NaSbSeS [#10] | LAK (remark: doubtful) | hole mass (harmonic mean over directions): 0.847 m_e
Ba2BiInSe5 [#36] | r2SCAN + spin-orbit coupling | undoped conductivity over relaxation time (a, 900 K): 0.0039 ×10¹⁸ per Ω m s | undoped conductivity over relaxation time (b, 900 K): 0.00029 ×10¹⁸ per Ω m s | undoped conductivity over relaxation time (c, 900 K): 0.0014 ×10¹⁸ per Ω m s
Ag2HgGeTe2S2 [#42], mobile electrons | HSE06 + spin-orbit coupling | Seebeck coefficient at 600 K (doping 1e+18 per cm³): -304 μV/K | Seebeck coefficient at 600 K (doping 1e+19 per cm³): -158 μV/K | Seebeck coefficient at 600 K (doping 1e+20 per cm³): -84 μV/K
K3SrCe2S6 [C2/m] | r2SCAN+rVV10 | largest spin moment within a sphere: 0.56 μB
HfTa5W6 [#71] | r²SCAN | electrons per atom (filled shells, Hf 5d): 3.2 | band centre from the Fermi level (filled shells, Hf 5d): -1.97 eV | electrons per atom (filled shells, Ta 5d): 4.0 | band centre from the Fermi level (filled shells, Ta 5d): -2.09 eV | electrons per atom (filled shells, W 5d): 5.0 | band centre from the Fermi level (filled shells, W 5d): -1.95 eV
La40O60 glass, Co_i | HSE (remark: this method failed its lab check; a learned potential made the glass) | standard deviation over sites of the transition level above valence band (+3/+2): 0.16 eV | standard deviation over sites of the transition level above valence band (+2/+1): 0.32 eV | standard deviation over sites of the transition level above valence band (+1/0): 0.15 eV
Sr3Fe2RuO9 [#164] | r2SCAN+U | field gradient Vzz (Fe): -0.13 ×10²¹ V/m² | field gradient's asymmetry (Fe): 0.00 | field gradient Vzz (Ru): -0.08 ×10²¹ V/m² | field gradient's asymmetry (Ru): 0.00 | quadrupole coupling size (Ru): 0.886 MHz | highest NQR line (Ru): 0.266 MHz
alpha-MgSO4, Li_Mg, growth conditions giving the lowest defect formation energy | r2SCAN with HSE06 band edges (remark: further charges may be stable) | formation energy with Fermi level in mid gap: -0.94 eV
orthorhombic ZnSb [Pbca], As on Sb's site, in the growth that favours it most | r2SCAN with HSE06 band edges (remark: further charges may be stable) | formation energy with Fermi level at valence band top (charge 0): 0.36 eV | formation energy with Fermi level at valence band top (charge -2): 1.56 eV
Cd(BH4)2 [#102] | r²SCAN (remark: has imaginary modes; without LO-TO splitting) | highest zone-center phonon frequency: 2557 cm-1
NaAgSbBr6 [#149] | r2SCAN+rVV10 | site moments (Sb): 0.11 μB | site moments (Br): 0.07 μB
La2CuZrO6 [P21/m] | r2SCAN shifted to the HSE06 gap | onset of direct absorption at 1 per μm: 3.29 eV | calculated onset above band gap: 0.10 eV | onset of direct absorption at 10 per μm: 3.57 eV | direct absorption at 589 nm: 0.00 per μm | efficiency of an ideal solar cell 0.5 μm thick by direct absorption: 2.3 %
ScGa2CrSe6 [#8] | r2SCAN+rVV10 | density: 4.98 g/cm³ | energy above competing phases: 56 meV/atom | cohesive energy: 4.03 eV/atom
In3Al3NP5 [P3m1], +1.5% uniaxial strain along [1-100], other dimensions held | GGA-PBEsol (remark: without LO-TO splitting) | highest zone-center phonon frequency: 506 cm-1
alpha-BaCaAlF7, at a temperature of 300 K | r²SCAN | lattice thermal conductivity within one 100 nm grain (a): 1.4 W/(m K) | lattice thermal conductivity within one 100 nm grain (b): 1.3 W/(m K) | lattice thermal conductivity within one 100 nm grain (c): 1.2 W/(m K)
Ba2MgB2S6 [#12], mobile electrons | HSE06 + spin-orbit coupling | highest power factor over relaxation time (300 K): 7.7 ×10¹⁰ W/(m K² s) | highest power factor over relaxation time (600 K): 17 ×10¹⁰ W/(m K² s) | highest power factor over relaxation time (900 K): 27 ×10¹⁰ W/(m K² s)
SmCrB4 [#55] | r²SCAN | volume: 10.2 Å³/atom
Cu13TiSb3S16 [P-43n] | r²SCAN | electrons per atom (filled shells, Cu 3d): 9.7 | band centre from the valence band top (filled shells, Cu 3d): -2.21 eV | electrons per atom (filled shells, Ti 3d): 3.0 | band centre from the valence band top (filled shells, Ti 3d): -3.08 eV | electrons per atom (filled shells, Sb 5s): 1.5 | band centre from the valence band top (filled shells, Sb 5s): -10.97 eV
CaMg3Cu8 [#160] | r²SCAN | states at the Fermi level per eV per atom of its element (Ca 3d): 0.56 | states at the Fermi level per eV per atom of its element (Cu 3d): 0.095
zinc-blende GeC [F-43m] | r²SCAN | volume: 11.9 Å³/atom
FeP3O11 [#15] | r2SCAN+U | nearest neighbours (O–O): 1.45 Å | nearest neighbours (P–O): 1.48 Å | nearest neighbours (Fe–O): 1.99 Å
TaW6Mo [P4/mmm], Hf substituting for Ta, 1 in 4 | r²SCAN | density of states within about 0.4 eV of the Fermi level: 0.384 states/eV per atom
LaLu(BO3)2 [#11] | r²SCAN | calculated band gap: 4.34 eV
(11-20) In8SbP7 surface [#156] | r2SCAN+rVV10 | surface energy: 0.69 J/m2
Cu7TlP16 [#1], gap: HSE06, wavelength: 589, thickness: 500 | r²SCAN | calculated Kane energy of the transition across the least direct gap: 0.02 eV
(1 0 0) rock-salt SiTe surface | r2SCAN+rVV10 | surface energy: 0.43 J/m2
ScIn2AlN4 [#25] | r²SCAN | lowest optical phonon at the zone centre (negative if imaginary): -181.9 cm⁻¹
MnZn15 [P-6m2] | r²SCAN | log moment slope with log volume: 0.59 | hydrostatic bulk modulus: 94.3 GPa
Au2GeTe2 [#14] | r2SCAN+rVV10 | energy above hull: 109 meV/atom | cohesive energy: 3.29 eV/atom | density: 8.36 g/cm³ | formation energy with spin-orbit coupling: 0.056 eV/atom
K3ScP2 [#72] | r2SCAN+rVV10 | electron density of states mass: 0.63 m_e | effective density of conduction states at 300 K: 1.2e+19 per cm³ | distance to the next conduction band: 0.39 eV | hole mass: 1.2 m_e | hole density of states mass: 1.9 m_e | effective density of valence states at 300 K: 6.7e+19 per cm³
(1 0 1) Sc4TiN5 surface [#139], N termination above Ti | r²SCAN | work function: 4.42 eV
Mn2As [#129], constrained to the Mn2Sb lattice | PET-OMat-S (machine-learned potential) | lowest optical phonon at the zone centre (negative if imaginary): 73.67 cm⁻¹